## SrTh(BO3)2 (space group R-3)
r²SCAN results
formation energy: -3.25 eV/atom

## ordered LaZn1.5Hg1.5Si (space group C2)
HSE06 results
formation energy: -0.44 eV/atom

## YBeF5 (space group C2/c)
r²SCAN results
formation energy: -3.99 eV/atom

## Nb2MoReS8 (space group P3m1)
LDA results
remark: doubtful: it includes the strain energy of another functional's geometry
formation energy: -0.97 eV/atom